First-principles data

DFT (r2SCAN) gives BaPtAl4Ge2 (R-3m) an average QTAIM atomic volume of Ba of 28.1 Å3, an average QTAIM atomic volume of Pt of 38.9 Å3, an average QTAIM atomic volume of Al of 8.4 Å3 and an average QTAIM atomic volume of Ge of 36.8 Å3. DFT (r2SCAN) gives K4U3TiN8 (C2) a splitting between the top valence band and the next same-spin band of 0.00 eV.